First-principles data

monoclinic Li2UBr6 [#12] by r²SCAN+U → electron DOS mass mde 8.1 m₀, effective density of states for electrons at T = 300 K 5.8e+20 cm^-3, gap to the next-higher conduction band in the same spin channel 0.00 eV, energy separation to the opposite-spin conduction band minimum 1.01 eV, effective hole mass 5.9 m₀, m*_DOS,h 5.1 m₀
rhombohedral Zr2Re3Zn [#166] by r2SCAN meta-GGA → net magnetic moment μ 0.00 μ_B/atom
NiPtSi [P4/nmm] by r2SCAN meta-GGA → C11 301 GPa, C12 189 GPa, C13 177 GPa, C33 403 GPa, C44 73.1 GPa, C66 99.2 GPa
Ba2RhPdZn6 [Fm-3m] by r2SCAN meta-GGA → crystal density 6.28 g/cm3
orthorhombic SmScSe3 [#63] by HSE06 hybrid DFT → ΔEf -2.05 eV atom⁻¹
monoclinic BaAl4Se7 [#7] by r²SCAN+rVV10 → C44 8.3 GPa, C55 22.5 GPa, C66 18.4 GPa, C15 -0.2 GPa, C25 0.6 GPa, C35 -0.6 GPa
hexagonal HfMoN2 [#187], under 8 GPa by GGA-PBEsol → volume 10.5 Å³/atom
tetragonal TaCoZn2 [#99] by r2SCAN meta-GGA → average Bader charge of Ta 0.73 e, average Bader charge of Co -0.48 e, average Bader charge of Zn -0.12 e
rhombohedral Sc4Ag2ZnAl [#166] by GGA-PBEsol → elastic stiffness coefficient c33 170.4 GPa, elastic stiffness coefficient c44 30.81 GPa, Poisson's ratio from the Hill-averaged bulk and shear moduli 0.325, longitudinal acoustic velocity (polycrystalline average) 5.013 km s⁻¹, transverse sound velocity vt of the polycrystalline aggregate 2.551 km s⁻¹, Debye characteristic temperature from elastic data 318.6 K
tetragonal Rb3KAl4F16 [#81] by r2SCAN meta-GGA → net magnetic moment μ 0.00 μ_B/atom
tetragonal Zr6InGa [#123] by r2SCAN meta-GGA → interband contribution to ε2 at 0.5 eV 71, interband contribution to ε2 at 0.75 eV 65, interband contribution to ε2 at 1 eV 51, interband contribution to ε2 at 1.25 eV 38, interband contribution to ε2 at 1.5 eV 32, interband contribution to ε2 at 2 eV 21
orthorhombic Rb4Ag2SbAs [#38] by r²SCAN+rVV10 → electron m* (∥ a) 0.24 m₀, electron mass parallel to the b-axis 0.60 m₀, electron effective mass along c 0.90 m₀
TiAlSi [Cmcm] by r2SCAN meta-GGA → closest Si–Si contact distance 2.57 Å, closest Al–Al contact distance 2.61 Å, minimum titanium–silicon bond distance d_min 2.62 Å
rhombohedral Na2SiSeO6 [#146], (11-20) in-plane biaxial strain of +1.5% by PET-OMat-S (machine-learned potential) → volume 11.3 Å³/atom
non-crystalline NbTiOx (Nb:Ti = 50:50) by r²SCAN+rVV10 (remark: a learned potential made the glass) → mass per unit volume 4.281 g/cm3, Young's modulus E 96.154 GPa, average coordination number of the cations 5.604, mean bond length ⟨d⟩ 1.950 Å, ΔEf -3.045 eV atom⁻¹
rhombohedral Sr3Mg2Al7 [#166] by r2SCAN meta-GGA → ΔEf -0.23 eV atom⁻¹
SiTeS [C2/m], temperature: 600, bands: hse06, doping: 19 by r²SCAN's bands fitted to HSE06's (with spin-orbit coupling) → Eg used (HSE06+SOC, < 0 for band overlap) 2.47 eV
triclinic In4Sn3O12 [#1] by r2SCAN meta-GGA (remark: signs depend on the cell's orientation) → bare electronic contribution to r33 -0.07 pm/V, bare electronic contribution to r11 -0.06 pm/V, bare electronic contribution to r53 0.03 pm/V, bare electronic contribution to r13 0.00 pm/V, bare electronic contribution to r31 0.03 pm/V, bare electronic contribution to r51 0.00 pm/V
monoclinic SrAg2RhF8 [#10] by r2SCAN meta-GGA → average Bader charge of Ag 0.97 e, average Bader charge of Sr 1.74 e, average Bader charge of Rh 1.80 e, average Bader charge of F -0.69 e
non-crystalline Si0.091B0.909:H (34 at.% H, 1.976 g/cm3) by r²SCAN+rVV10 (remark: a learned potential made the glass; this method failed its lab check; its conductivities tend to be low) → vibrational thermal conductivity at 600 K in the Allen–Feldman model 1.01 W/m·K
orthorhombic RbCdHfF7 [#63] by r2SCAN meta-GGA → electron DOS mass mde 0.59 m₀, effective density of states for electrons at T = 300 K 1.1e+19 cm^-3, energy separation between the two lowest conduction bands 0.98 eV, effective hole mass 20 m₀, m*_DOS,h 17 m₀, valence band effective density of states Nv at 300 K 1.8e+21 cm^-3
trigonal NaLiBe2P2 [#164] by r2SCAN meta-GGA (remark: without LO-TO splitting) → maximum zone-center phonon frequency (no LO-TO splitting) 675 cm⁻¹
tetragonal Hf8Bi [#139] by r2SCAN meta-GGA → reflectance at 450 nm 49 %, reflectance at 550 nm 52 %, reflectance at 633 nm 51 %, reflectance at 650 nm 53 %
orthorhombic AgAuSe [#63] by r2SCAN meta-GGA → principal EFG component Vzz at the Ag site 8.93 ×10²¹ V/m², EFG asymmetry parameter η at the Ag site 0.98, principal EFG component Vzz at the Se site -14.2 ×10²¹ V/m², EFG asymmetry parameter η at the Se site 0.25
monoclinic NbMoSe5 [#11] by r²SCAN+rVV10 → partial DOS of Nb 4d states at EF per eV and Nb atom 0.43, partial DOS of Mo 4d states at EF per eV and Mo atom 0.33, partial DOS of Se 4p states at EF per eV and Se atom 0.10
Ba2CuIrO6 [I4/m] by r2SCAN meta-GGA → minimum iridium–oxygen bond distance d_min 1.93 Å, minimum copper–oxygen bond distance d_min 1.98 Å, minimum barium–oxygen bond distance d_min 2.78 Å
monoclinic C4H14I6N2Pb [#14] by r²SCAN shifted to the HSE06 gap + SOC → theoretical absorption edge offset above Eg 0.00 eV, absorption threshold for vertical transitions at α = 10 μm⁻¹ 2.76 eV, α_direct at λ = 589 nm 1.5 per μm, ideal solar cell efficiency for a 0.5 μm thick absorber with direct absorption only 20.3 %
monoclinic InGeIBr4 [#12] by r²SCAN+rVV10 → volume 37.8 Å³/atom
Pb2Fe(CN)6 [P-3] by r²SCAN+rVV10 shifted to the HSE06 gap → zero-frequency electronic refractive index 2.00, high-frequency dielectric constant 4.01, real refractive index (589 nm) 2.06, optical anisotropy Δn in the long-wavelength limit 0.089, Δn(589 nm) 0.097, Abbe coefficient 26
hexagonal SrPdSb(11-20) surface [#187], 6.8 Å thin film by HISS+SOC → theoretical energy gap 0.00 eV
monoclinic InGaBi [#11] by r²SCAN+rVV10 → average Bader charge of In 0.22 e, average Bader charge of Ga 0.01 e, average Bader charge of Bi -0.22 e
orthorhombic Hf2ZrPb(110) surface [#63] by r2SCAN meta-GGA → electron work function 3.83 eV